Q: What does r2SCAN with HSE06 band edges give for TaAl3 on 6H-SiC(000-1) (remark: this method failed its lab check)?
A: The electron barrier height is 1.93 eV and the hole barrier height is 0.98 eV.

Q: What does r2SCAN give for Si(111)/PdSi(001) heterointerface with Al atoms occupying Si sites (incorporated dose: 1.3x10^14 at/cm2) (remark: an idealized interface; this method failed its lab check)?
A: The electron SBH is 0.56 eV and the valence-band Schottky barrier is 0.22 eV.

Q: What does r2SCAN+rVV10 with HSE06 band edges give for Cmcm TiSi2(001) on Cmce P(010) (remark: this method failed a lab check: a barrier's change between two metals on one substrate)?
A: The electron barrier height is 0.396 eV and the hole barrier height is -0.00286 eV.

Task: estimate the r2SCAN+rVV10 with HSE06 band edges result for the Au(100)/Bi₄Ge₃O₁₂(110) interface (remark: this method failed a lab check: a barrier's change between two metals on one substrate).
Answer: electron barrier height 2.54 eV and hole barrier height 2.04 eV

Q: What does r2SCAN+rVV10 with HSE06 band edges give for the SiC(11−20) (4H structure)/Co(0001) interface?
A: The electron barrier height is 1.56 eV.
In experiments on Co on SiC, the Schottky barrier for electrons is 1.4 eV (300 K, n-type, highest reported value).

Task: estimate the r2SCAN+rVV10 with HSE06 band edges result for the Sc₂C(01-11)/CdTe(100) interface (remark: this method failed a lab check: a barrier's change between two metals on one substrate).
Answer: electron barrier height 0.41 eV and hole barrier height 0.88 eV

Task: estimate the r2SCAN with HSE06 band edges result for ReO₃ on a GaN(000-1) substrate (remark: this method failed its lab check).
Answer: electron barrier height 2.90 eV and hole barrier height 0.25 eV

Task: estimate the r2SCAN+rVV10 with HSE06 band edges result for the YB₆(110)/BAs(110) interface (remark: this method failed a lab check: a barrier's change between two metals on one substrate).
Answer: electron barrier height 1.23 eV and hole barrier height 0.52 eV

Q: What does r2SCAN+rVV10 with HSE06 band edges give for the Pt(111)/Ta₃N₅(001) interface, fit 2 (remark: this method failed a lab check: a barrier's change between two metals on one substrate)?
A: The electron barrier height is 0.973 eV and the hole barrier height is 1.26 eV.

Task: estimate the r2SCAN+rVV10 with HSE06 band edges result for the Pt(111)–InSe monolayer interface (remark: this method failed a lab check: a barrier's change between two contacts, against spectra).
Answer: electron barrier height 0.645 eV and hole barrier height 1.77 eV

Q: What does r2SCAN+rVV10 with HSE06 band edges give for the MnIr(110)/BeTe(110) interface (remark: this method failed a lab check: a barrier's change between two metals on one substrate)?
A: The electron barrier height is 1.37 eV and the hole barrier height is 1.01 eV.

Q: What does r2SCAN+rVV10 with HSE06 band edges give for the ScPt(110)/CoCr₂O₄(110) interface (remark: this method failed a lab check: a barrier's change between two metals on one substrate)?
A: The electron barrier height is 1.46 eV and the hole barrier height is 2.39 eV.

Task: estimate the r2SCAN+rVV10 with HSE06 band edges result for P63/mmc Zn(0001) on P-3m1 BaMg2Sb2(0001) (remark: this method failed a lab check: a barrier's change between two metals on one substrate).
Answer: electron barrier height 0.756 eV and hole barrier height 0.410 eV

Q: What does r2SCAN+rVV10 with HSE06 band edges give for P63/mmc Mo2GaC(0001) on Fm-3m HfO2(111) (remark: this method failed a lab check: a barrier's change between two metals on one substrate)?
A: The electron barrier height is 2.21 eV and the hole barrier height is 3.22 eV.

Task: estimate the r2SCAN+rVV10 with HSE06 band edges result for the δ-NbN(100)/NaF(100) interface (remark: this method failed a lab check: a barrier's change between two metals on one substrate).
Answer: electron barrier height 1.04 eV and hole barrier height 7.79 eV

Q: What does r2SCAN+rVV10 with HSE06 band edges give for the Mo(100)–GeSe monolayer interface (remark: the sheet didn't stay whole; this method failed a lab check: a barrier's change between two contacts, against spectra)?
A: The electron barrier height is 1.102 eV and the hole barrier height is 0.768 eV.

Q: What does r2SCAN+rVV10 with HSE06 band edges give for the YIr₂(111)/CuNbO₃(021) interface (remark: this method failed a lab check: a barrier's change between two metals on one substrate)?
A: The electron barrier height is 0.398 eV and the hole barrier height is 1.84 eV.

Q: What does r2SCAN+rVV10 with HSE06 band edges give for the LaGa₂(0001)/SrF₂(111) interface (remark: this method failed a lab check: a barrier's change between two metals on one substrate)?
A: The electron barrier height is 1.05 eV and the hole barrier height is 8.02 eV.

Task: estimate the r2SCAN with HSE06 band edges result for VRh₃ on a 3C-SiC(100) substrate (remark: this method failed its lab check).
Answer: electron barrier height 0.76 eV and hole barrier height 1.47 eV

Task: estimate the r2SCAN with HSE06 band edges result for TiSi on a CdS(000-1) substrate (remark: this method failed a lab check: a barrier's change between two contacts on one III–V crystal; this method failed a lab check: a barrier's change between two nitrides or other such compounds on Si or Ge).
Answer: electron barrier height 0.30 eV and hole barrier height 1.86 eV

Q: What does r2SCAN+rVV10 with HSE06 band edges give for the As(01-12)–MoSSe monolayer (S side down) interface (remark: this method failed a lab check: a barrier's change between two contacts, against spectra)?
A: The electron barrier height is 0.288 eV and the hole barrier height is 1.659 eV.

Task: estimate the r2SCAN+rVV10 with HSE06 band edges result for P-3m1 PtTe2(0001) on P21/c HfO2(10-1) (remark: this method failed a lab check: a barrier's change between two metals on one substrate).
Answer: electron barrier height 2.86 eV and hole barrier height 2.81 eV

Q: What does r2SCAN+rVV10 with HSE06 band edges give for the hexagonal NbN(10-10)/Cu₂SiS₃(010) interface (remark: this method failed a lab check: a barrier's change between two metals on one substrate)?
A: The electron barrier height is 1.66 eV and the hole barrier height is 0.845 eV.

Q: What does r2SCAN+rVV10 with HSE06 band edges give for the LiF(001) (rock salt type)/Pt(111) interface?
A: The electron barrier height is 7.50 eV.